| Crystal | Space group | System | Method | Remark | Result |
|---|---|---|---|---|---|
| Ca4 N2 S1 | Pnma, No. 62 | - | derived from HSE06 and from an estimate of the branch point (r2SCAN+rVV10) | - | shifted charge neutrality level (CNL) above the VBM 1.571 eV |
| In2 Se5 | Cc, No. 9 | - | r2SCAN and r2SCAN+rVV10 | - | wavenumber of the highest-lying longitudinal polar phonon 253 cm-1 |
| B1 Cl1 Gd4 O7 | P21/c, No. 14 | - | r2SCAN | - | mean Bader basin volume V_Bader of Gd 14.9 Å3; mean Bader basin volume V_Bader of B 1.6 Å3; mean Bader basin volume V_Bader of O 14.4 Å3; mean Bader basin volume V_Bader of Cl 27.8 Å3 |
| Ag2 F4 Sr1 | Cmmm, No. 65 | - | HSE06 | - | calculated energy gap 2.93 eV |
| glassy silicon potassium phosphorus oxide (Si0.54K0.3P0.16O1.63) | - | - | r2SCAN+rVV10 | a learned potential made the glass | material density 2.317 g/cm³; modulus of elasticity 35.2 GPa; average coordination number of the cations 4.74; bond length averaged over all bonds 2.109 Å; formation energy E_f -2.73 eV/atom |
| Au1 Rb3 Si4 | Pmmn, No. 59 | at 300 K | r2SCAN | - | lattice thermal conductivity κL 0.63 W m-1 K-1; monoisotopic lattice thermal conductivity 0.63 W m-1 K-1; lattice thermal conductivity of a polycrystal with 100 nm grains 0.50 W m-1 K-1; thermal diffusivity α (lattice only) 0.52 mm²/s; ρc_v 1.20 MJ/(m³ K); anharmonic phonon linewidth as a percentage of phonon frequency (weighted by heat capacity) 4.5 |
| Mg3TaPt12 | P4/mmm | - | r2SCAN | - | number of electrons in occupied 5d states per Ta atom 3.8; DOS-weighted average of E − EF over occupied Ta 5d states -4.08 eV; number of electrons in occupied 5d states per Pt atom 9.0; DOS-weighted average of E − EF over occupied Pt 5d states -3.47 eV |
| C3 N1 O2 Zr6 | C2/m, No. 12 | - | r2SCAN | - | magnitude of CQ(N) 0.407 MHz; frequency of the uppermost N NQR line 0.337 MHz |
| C4 Mg2 Na6 O16 S1 | Fd-3, No. 203 | - | r2SCAN | - | electron DOS mass mde 0.66 m0; 300 K effective density of conduction-band states NC 1.4e+19 per cm³; spacing of the two lowest CBs 0.66 eV; hole effective mass mp* 16 m0; DOS effective mass m*_DOS (holes) 19 m0; hole effective density of states (Nv) at room temperature 2e+21 per cm³ |
| Ca14 La1 Sr1 | P4/mmm, No. 123 | - | r2SCAN | - | mean Bader charge on strontium atoms 0.83 e; mean Bader charge on calcium atoms 0.21 e; mean Bader charge on lanthanum atoms -3.80 e |
| Be1 S4 Zn3 | I-42m, No. 121 | - | r2SCAN | - | ordinary refractive index 2.311; refractive index nc (E ∥ c) 2.303 |
| N4 W1 Zn3 | I-42m, No. 121 | - | r2SCAN | - | E_hull 11 meV atom⁻¹; E_coh per atom 4.35 eV/atom; D_calc 7.46 g/cm³; heat of formation with spin-orbit effects included -0.403 eV/atom |
| CaCu4Al | Cmmm | - | r2SCAN | - | relative increase in electrical resistivity with temperature at room temperature 0.37 % per K; electrical resistivity at 77 K 1.3 uOhm cm; ρ_wire (8 nm, 300 K, best of three axes) 13 uOhm cm; current-weighted MFP at room temperature 11 nm; Drude scattering time τ at room temperature 12 fs; electronic contribution to the thermal conductivity at room temperature (Wiedemann–Franz law) 87 W m-1 K-1 |
| Be1 F6 Lu1 Tl1 | P21/m, No. 11 | - | r2SCAN shifted to the HSE06 gap | - | photon energy hν at the 1 per micron onset of direct absorption 6.81 eV; calculated excess of the optical onset over the energy gap 0.16 eV; photon energy hν at the 10 per micron onset of direct absorption 6.86 eV; α_direct at λ = 589 nm 0.00 per μm; photovoltaic efficiency limit of a 0.5 μm film from direct optical transitions 0.0 % |
| Ba2 Ca1 Pd1 Sr1 | P4/mmm, No. 123 | - | r2SCAN | - | formation enthalpy -0.27 eV/atom |
| CuP2 | Pna21 | - | r2SCAN | - | reflectance trough wavelength 490 nm; reflectivity at the dip 23 % |
| Ge1 Ru1 Te1 | P21/c, No. 14 | - | r2SCAN | - | average phonon frequency of the Ge atoms 179 cm-1; average phonon frequency of the Ru atoms 193 cm-1; average phonon frequency of the Te atoms 154 cm-1 |
| LaMg3Rh4 | P4/mmm | - | r2SCAN | - | EFG tensor eigenvalue Vzz for La 0.78 ×10²¹ V/m²; quadrupole asymmetry parameter for lanthanum 0.00; magnitude of CQ(La) 3.86 MHz; frequency of the uppermost La NQR line 0.828 MHz; EFG tensor eigenvalue Vzz for Rh -4.37 ×10²¹ V/m²; quadrupole asymmetry parameter for rhodium 0.56 |
| C9H10N3O9Sm | P-1 | - | r2SCAN+rVV10 | - | DOS effective mass m*_DOS (holes) 10 m0; hole effective density of states (Nv) at room temperature 7.9e+20 per cm³; splitting of the top two valence bands 0.04 eV |
| P2 S1 Sn1 Ti4 | P-6m2, No. 187 | - | r2SCAN | metallic, and in good metals electrons carry most of the heat | K/μ 1.75; speed of sound (longitudinal) 6.54 km/s; shear-wave speed cs 3.73 km/s; mean acoustic wave velocity 4.14 km/s; Debye temperature TD 482 K; κ_min 1.2 W m-1 K-1 |
| Ga1 Nb1 O4 | C2/m, No. 12 | - | AFQMC on cohesion (with the RPA's size correction) | - | AFQMC cohesive energy 6.01 eV/atom; relative correlation contribution to the cohesive energy 40 % |
| Li1 Nb1 O6 Sr3 | R-3c, No. 167 | Na-on-Li substitution (Na_Li), 1 in 4 | r2SCAN | - | substitution energy E_sub 0.40 eV |
| WO3 | Pbcn | interstitial H | r2SCAN with HSE06 band edges | - | trap level Et − Ev (0/+) 2.88 eV; trap depth Ec − Et (0/+) 0.00 eV |
| Ag1 Ca1 Mg1 Zn1 | F-43m, No. 216 | - | r2SCAN | - | mean Bader charge on calcium atoms 1.32 e; mean Bader charge on magnesium atoms 1.39 e; mean Bader charge on silver atoms -1.50 e; mean Bader charge on zinc atoms -1.22 e |
| Mg4 O9 W2 | C2/c, No. 15 | - | r2SCAN+U | - | second-order elastic constant C46 -8.6 GPa |
| Hf5 N1 Si3(10-10) surface | P63/mcm, No. 193 | Si termination above Hf | r2SCAN | - | shift of the outer Si atoms toward the vacuum, relative to the slab midplane -0.02 Å |
| AgBSe2 | C2/m | - | r2SCAN and r2SCAN+rVV10 | - | electronic contribution to the dielectric constant 5.63; vibrational part of the static dielectric constant 5.05; index of refraction 2.37; birefringence Δn 0.327; sub-bandgap reflectance 0.166; optical polarizability 13.9 Å³ per formula unit |
| Rb2Hg2SnTe4 | C2/m | Sn vacancy | r2SCAN+rVV10 with HSE06 band edges | further charges may be stable | trap level Et − Ev (2-/-) 0.09 eV; trap depth Ec − Et (2-/-) 0.66 eV |
| amorphous Al72Ti19Mg9 oxide | - | - | r2SCAN+rVV10 | a learned potential made the glass | Cahill–Pohl κ_min at room temperature 1.4 W m-1 K-1; high-temperature k_min from the Cahill model 1.8 W m-1 K-1; longitudinal sound velocity vl 7.55 km/s; S-wave velocity 4.07 km/s |
| Co3 Cr1 Mg2 S8 | R-3m, No. 166 | neutral Cr-on-Co antisite defect (Cr_Co), 28-atom cell | vdW-DF-cx | not the ground state | total spin magnetic moment of the cell 8.998 Bohr magnetons; largest local spin magnetic moment μ_spin 2.867 Bohr magnetons |
| Ba1 Si1 Sr1(110) surface | F-43m, No. 216 | 10.9 Å film | LDA | - | surface energy σ 0.69 J/m^2 |
| H1 N1 Zr1(110) surface | F-43m, No. 216 | 3.5 Å film | HSE06 | - | surface IP 5.51 eV |